Simulation summary

According to MACE-MPA-0 (machine-learned potential), Ta3W2Ru5 (P2/m) has a unit cell volume (10 atoms) of 156.5 Å³.

According to r2SCAN, NbWTiC3 (Amm2) has a unit cell volume of 131.2 Å³, a number of atoms in the cell of 12 and a volume per atom of 10.93 Å³.

At the r2SCAN level, LiSnF3 (R3m) shows a unit cell volume (hexagonal axes) of 200.9 Å³ and a number of atoms in the cell of 15.

At the PBE level, ordered Ga0.2Al0.8 (I4/mmm) shows a unit cell volume (10 atoms) of 168.1 Å³.

At the PBEsol level, wurtzite InN (P63mc) shows a unit cell volume (Z = 2) of 61.99 Å³.

At the r²SCAN+rVV10 level, PdTeS (P-1) shows a unit cell volume of 124.9 Å³ and a number of formula units Z of 2.

At the PBEsol level, SnSi4 (I41/amd) shows a unit cell volume (20 atoms) of 451.2 Å³ and a volume per atom of 22.56 Å³.

At the MACE-MPA-0 (machine-learned potential) level, CuIn4GaO8 (F-43m) shows a unit cell volume (56 atoms) of 738.3 Å³ and a volume per atom of 13.18 Å³.

According to r²SCAN+D3(BJ), Li2Y2IBr7 (Cm) has a unit cell volume of 727.8 Å³ and a number of formula units Z of 2.

At the MACE-MPA-0+D3(BJ) (machine-learned potential) level, Sr2BiTaO6 (C2/m) shows a unit cell volume (20 atoms) of 299.4 Å³.

According to r2SCAN, LiAlC (F-43m) has a unit cell volume of 117.4 Å³, a number of atoms in the cell of 12 and a volume per atom of 9.785 Å³.

According to r2SCAN, orthorhombic TiNiSi (Pnma) has a unit cell volume of 155.5 Å³ and a number of atoms in the cell of 12.

At the PET-MAD-S 1.6+D3(BJ) (machine-learned potential) level, Cd2SSe (P-4m2) shows a unit cell volume of 106.4 Å³ and a number of formula units Z of 1.

According to r2SCAN, Ba5Ta2W2O13 (Cmcm) has a unit cell volume of 1265 Å³ and a number of formula units Z of 4.

According to PBE, Li3LaAs2 (P-3m1) has a unit cell volume (6 atoms) of 115.9 Å³.

At the LDA level, MnBN2 (P-6m2) shows a unit cell volume of 45.80 Å³, a number of atoms in the cell of 4 and a volume per atom of 11.45 Å³.